DFT results

rev-vdW-DF2 run on Ga4S3Se2Te (Cm) finished: D(E) averaged from about 0.2 eV below to about 0.2 eV above EF = 0.168 states/eV per atom
r2SCAN run on U3Fe2C5 (I4/mmm) finished: ρλ figure of merit along the worst transport axis = 44.0 ×10⁻¹⁶ Ω m², degree of spin polarization of the current = 41 %